## Be1 S2 Zn1 [#115], ε_[100] = +1%, uniaxial
PBE results
volume per atom: 17 Å³ per atom